Simulation summary

Y₃RuPd₂ [P4/mmm, no. 123] / DFT (r2SCAN) / bare plasma frequency ωpl: 4.77 eV / rms band velocity at the Fermi level: 6.34 ×10⁵ m/s / electrical resistivity times electron MFP: 14.6 ×10⁻¹⁶ Ω m² / minimum plasma frequency: 4.18 eV / ħω_p (max): 5.78 eV / ρλ product along the best axis: 10.6 ×10⁻¹⁶ Ω m²
LaNi₂Ga [R3̄m, no. 166] / DFT (r2SCAN) / bare plasma frequency ωpl: 4.80 eV / rms band velocity at the Fermi level: 4.82 ×10⁵ m/s / electrical resistivity times electron MFP: 11.2 ×10⁻¹⁶ Ω m² / minimum plasma frequency: 3.73 eV / ħω_p (max): 5.25 eV / ρλ product along the best axis: 9.75 ×10⁻¹⁶ Ω m²
CaNi₂AsP [I4mm, no. 107] / DFT (r2SCAN) / bare plasma frequency ωpl: 4.57 eV / rms band velocity at the Fermi level: 5.29 ×10⁵ m/s / electrical resistivity times electron MFP: 12.8 ×10⁻¹⁶ Ω m² / minimum plasma frequency: 4.26 eV / ħω_p (max): 5.13 eV / ρλ product along the best axis: 10.7 ×10⁻¹⁶ Ω m²
In₄SnTe₃ [I4/mcm, no. 140] / r2SCAN+rVV10 / bare plasma frequency ωpl: 1.45 eV / rms band velocity at the Fermi level: 6.06 ×10⁵ m/s / electrical resistivity times electron MFP: 148 ×10⁻¹⁶ Ω m² / minimum plasma frequency: 1.31 eV / ħω_p (max): 1.52 eV / ρλ product along the best axis: 136 ×10⁻¹⁶ Ω m²
MnGeSe3 [R-3] / r2SCAN+rVV10 / bare plasma frequency ωpl: 1.68 eV / rms band velocity at the Fermi level: 2.46 ×10⁵ m/s / electrical resistivity times electron MFP: 46.7 ×10⁻¹⁶ Ω m² / minimum plasma frequency: 1.65 eV / ħω_p (max): 1.70 eV / ρλ product along the best axis: 44.4 ×10⁻¹⁶ Ω m²
CrRhTe₄ [P2/m, no. 10] / r2SCAN+rVV10 / bare plasma frequency ωpl: 3.26 eV / rms band velocity at the Fermi level: 4.59 ×10⁵ m/s / electrical resistivity times electron MFP: 22.5 ×10⁻¹⁶ Ω m² / minimum plasma frequency: 2.17 eV / ħω_p (max): 4.15 eV / ρλ product along the best axis: 14.3 ×10⁻¹⁶ Ω m²
Ca₂Ni₄Ge₃P [P4mm, no. 99] / DFT (r2SCAN) / bare plasma frequency ωpl: 4.65 eV / rms band velocity at the Fermi level: 4.72 ×10⁵ m/s / electrical resistivity times electron MFP: 11.4 ×10⁻¹⁶ Ω m² / minimum plasma frequency: 4.52 eV / ħω_p (max): 4.71 eV / ρλ product along the best axis: 10.3 ×10⁻¹⁶ Ω m²
La₂YCu₂Al₇ [R3̄m, no. 166] / DFT (r2SCAN) / bare plasma frequency ωpl: 3.48 eV / rms band velocity at the Fermi level: 4.81 ×10⁵ m/s / electrical resistivity times electron MFP: 22.0 ×10⁻¹⁶ Ω m² / minimum plasma frequency: 3.02 eV / ħω_p (max): 3.69 eV / ρλ product along the best axis: 19.7 ×10⁻¹⁶ Ω m²
Y₃RhSi₃ [C2/m, no. 12] / DFT (r2SCAN) / bare plasma frequency ωpl: 2.21 eV / rms band velocity at the Fermi level: 2.72 ×10⁵ m/s / electrical resistivity times electron MFP: 29.0 ×10⁻¹⁶ Ω m² / minimum plasma frequency: 1.91 eV / ħω_p (max): 2.52 eV / ρλ product along the best axis: 22.1 ×10⁻¹⁶ Ω m²
CrNiRh₂ [P4/mmm, no. 123] / DFT (r2SCAN) / bare plasma frequency ωpl: 6.07 eV / rms band velocity at the Fermi level: 4.36 ×10⁵ m/s / electrical resistivity times electron MFP: 6.27 ×10⁻¹⁶ Ω m² / minimum plasma frequency: 5.74 eV / ħω_p (max): 6.23 eV / ρλ product along the best axis: 5.94 ×10⁻¹⁶ Ω m²
Ca₂FePt₃Ge₄ [P4̄m2, no. 115] / DFT (r2SCAN) / bare plasma frequency ωpl: 2.57 eV / rms band velocity at the Fermi level: 3.33 ×10⁵ m/s / electrical resistivity times electron MFP: 27.0 ×10⁻¹⁶ Ω m² / minimum plasma frequency: 1.62 eV / ħω_p (max): 2.93 eV / ρλ product along the best axis: 21.3 ×10⁻¹⁶ Ω m²
ScCrMn [I2₁2₁2₁, no. 24] / DFT (r2SCAN) / bare plasma frequency ωpl: 1.15 eV / rms band velocity at the Fermi level: 1.60 ×10⁵ m/s / electrical resistivity times electron MFP: 66.1 ×10⁻¹⁶ Ω m² / minimum plasma frequency: 1.01 eV / ħω_p (max): 1.35 eV / ρλ product along the best axis: 54.6 ×10⁻¹⁶ Ω m²
AcPd₄Cd [F4̄3m, no. 216] / DFT (r2SCAN) / bare plasma frequency ωpl: 3.73 eV / rms band velocity at the Fermi level: 4.68 ×10⁵ m/s / electrical resistivity times electron MFP: 17.1 ×10⁻¹⁶ Ω m²
Pt2Au2Zn3 [C2/m] / DFT (r2SCAN) / bare plasma frequency ωpl: 6.64 eV / rms band velocity at the Fermi level: 10.5 ×10⁵ m/s / electrical resistivity times electron MFP: 12.2 ×10⁻¹⁶ Ω m² / minimum plasma frequency: 6.10 eV / ħω_p (max): 7.17 eV / ρλ product along the best axis: 10.2 ×10⁻¹⁶ Ω m²
La₂Au₃Sb [Pmm2, no. 25] / DFT (r2SCAN) / bare plasma frequency ωpl: 3.01 eV / rms band velocity at the Fermi level: 4.48 ×10⁵ m/s / electrical resistivity times electron MFP: 26.2 ×10⁻¹⁶ Ω m² / minimum plasma frequency: 1.91 eV / ħω_p (max): 3.53 eV / ρλ product along the best axis: 19.4 ×10⁻¹⁶ Ω m²
AgMn2Te4 [Fd-3m] / r2SCAN+rVV10 / bare plasma frequency ωpl: 2.82 eV / rms band velocity at the Fermi level: 4.35 ×10⁵ m/s / electrical resistivity times electron MFP: 28.9 ×10⁻¹⁶ Ω m² / current spin polarization: 87 %
Hf₂Pt₃Zn₂ [C2/m, no. 12] / DFT (r2SCAN) / bare plasma frequency ωpl: 3.34 eV / rms band velocity at the Fermi level: 4.95 ×10⁵ m/s / electrical resistivity times electron MFP: 23.6 ×10⁻¹⁶ Ω m² / minimum plasma frequency: 3.08 eV / ħω_p (max): 3.67 eV / ρλ product along the best axis: 19.4 ×10⁻¹⁶ Ω m²
ordered ScHf₀.₂₅Zr₀.₇₅ [Pmn2₁, no. 31] / DFT (r2SCAN) / bare plasma frequency ωpl: 2.30 eV / rms band velocity at the Fermi level: 1.98 ×10⁵ m/s / electrical resistivity times electron MFP: 19.8 ×10⁻¹⁶ Ω m² / minimum plasma frequency: 2.27 eV / ħω_p (max): 2.35 eV / ρλ product along the best axis: 18.8 ×10⁻¹⁶ Ω m²
YHf₂Ru₃ [P4/mmm, no. 123] / DFT (r2SCAN) / bare plasma frequency ωpl: 5.14 eV / rms band velocity at the Fermi level: 7.85 ×10⁵ m/s / electrical resistivity times electron MFP: 15.1 ×10⁻¹⁶ Ω m² / minimum plasma frequency: 4.97 eV / ħω_p (max): 5.22 eV / ρλ product along the best axis: 14.9 ×10⁻¹⁶ Ω m²
CrAu₈Ga₂ [C2/m, no. 12] / DFT (r2SCAN) / bare plasma frequency ωpl: 5.21 eV / rms band velocity at the Fermi level: 8.12 ×10⁵ m/s / electrical resistivity times electron MFP: 15.5 ×10⁻¹⁶ Ω m² / minimum plasma frequency: 4.52 eV / ħω_p (max): 5.93 eV / ρλ product along the best axis: 12.8 ×10⁻¹⁶ Ω m²
Y₃Mg₃NiPt₂ [P6̄2m, no. 189] / DFT (r2SCAN) / bare plasma frequency ωpl: 3.29 eV / rms band velocity at the Fermi level: 3.12 ×10⁵ m/s / electrical resistivity times electron MFP: 16.4 ×10⁻¹⁶ Ω m² / minimum plasma frequency: 2.62 eV / ħω_p (max): 4.34 eV / ρλ product along the best axis: 9.31 ×10⁻¹⁶ Ω m²
RbRa4F10 [I4/mmm] / DFT (r2SCAN) / bare plasma frequency ωpl: 0.47 eV / rms band velocity at the Fermi level: 0.39 ×10⁵ m/s / electrical resistivity times electron MFP: 103 ×10⁻¹⁶ Ω m² / minimum plasma frequency: 0.10 eV / ħω_p (max): 0.57 eV / ρλ product along the best axis: 70.3 ×10⁻¹⁶ Ω m²
YMg2S3 [P-3m1] / DFT (r2SCAN) / bare plasma frequency ωpl: 3.41 eV / rms band velocity at the Fermi level: 6.28 ×10⁵ m/s / electrical resistivity times electron MFP: 26.9 ×10⁻¹⁶ Ω m² / minimum plasma frequency: 1.20 eV / ħω_p (max): 4.09 eV / ρλ product along the best axis: 18.7 ×10⁻¹⁶ Ω m²
ordered Zr₀.₅Ti₀.₅Zn [P4/mmm, no. 123] / DFT (r2SCAN) / bare plasma frequency ωpl: 1.77 eV / rms band velocity at the Fermi level: 3.45 ×10⁵ m/s / electrical resistivity times electron MFP: 55.7 ×10⁻¹⁶ Ω m² / minimum plasma frequency: 1.63 eV / ħω_p (max): 1.84 eV / ρλ product along the best axis: 52.5 ×10⁻¹⁶ Ω m²
Pd3Pt4Cu [C2/m] / DFT (r2SCAN) / bare plasma frequency ωpl: 4.68 eV / rms band velocity at the Fermi level: 3.06 ×10⁵ m/s / electrical resistivity times electron MFP: 8.13 ×10⁻¹⁶ Ω m² / minimum plasma frequency: 4.08 eV / ħω_p (max): 4.97 eV / ρλ product along the best axis: 7.06 ×10⁻¹⁶ Ω m²
Sr2GaSi [Amm2] / DFT (r2SCAN) / bare plasma frequency ωpl: 2.18 eV / rms band velocity at the Fermi level: 3.81 ×10⁵ m/s / electrical resistivity times electron MFP: 40.5 ×10⁻¹⁶ Ω m² / minimum plasma frequency: 0.96 eV / ħω_p (max): 3.18 eV / ρλ product along the best axis: 19.6 ×10⁻¹⁶ Ω m²
Y₄Sn₂Sb [I4̄2d, no. 122] / DFT (r2SCAN) / bare plasma frequency ωpl: 1.46 eV / rms band velocity at the Fermi level: 1.91 ×10⁵ m/s / electrical resistivity times electron MFP: 47.8 ×10⁻¹⁶ Ω m² / minimum plasma frequency: 1.42 eV / ħω_p (max): 1.54 eV / ρλ product along the best axis: 42.3 ×10⁻¹⁶ Ω m²
MoNiIr₂ [Pmmn, no. 59] / DFT (r2SCAN) / bare plasma frequency ωpl: 3.79 eV / rms band velocity at the Fermi level: 3.42 ×10⁵ m/s / electrical resistivity times electron MFP: 13.2 ×10⁻¹⁶ Ω m² / minimum plasma frequency: 3.10 eV / ħω_p (max): 4.46 eV / ρλ product along the best axis: 9.40 ×10⁻¹⁶ Ω m²
Cs3U3NpS8 [R-3m] / r2SCAN+rVV10 / bare plasma frequency ωpl: 1.25 eV / rms band velocity at the Fermi level: 2.74 ×10⁵ m/s / electrical resistivity times electron MFP: 88.5 ×10⁻¹⁶ Ω m² / minimum plasma frequency: 0.21 eV / ħω_p (max): 1.52 eV / ρλ product along the best axis: 60.0 ×10⁻¹⁶ Ω m²
TiGaAl [I41/amd] / DFT (r2SCAN) / bare plasma frequency ωpl: 3.50 eV / rms band velocity at the Fermi level: 5.00 ×10⁵ m/s / electrical resistivity times electron MFP: 20.7 ×10⁻¹⁶ Ω m² / minimum plasma frequency: 3.02 eV / ħω_p (max): 3.72 eV / ρλ product along the best axis: 18.0 ×10⁻¹⁶ Ω m²
Pd₃Pt [I4/mmm, no. 139] / DFT (r2SCAN) / bare plasma frequency ωpl: 6.27 eV / rms band velocity at the Fermi level: 4.42 ×10⁵ m/s / electrical resistivity times electron MFP: 6.85 ×10⁻¹⁶ Ω m² / minimum plasma frequency: 5.83 eV / ħω_p (max): 6.49 eV / ρλ product along the best axis: 6.40 ×10⁻¹⁶ Ω m²
Cu₅Au [Amm2, no. 38] / DFT (r2SCAN) / bare plasma frequency ωpl: 7.68 eV / rms band velocity at the Fermi level: 9.63 ×10⁵ m/s / electrical resistivity times electron MFP: 8.50 ×10⁻¹⁶ Ω m² / minimum plasma frequency: 7.03 eV / ħω_p (max): 8.27 eV / ρλ product along the best axis: 7.91 ×10⁻¹⁶ Ω m²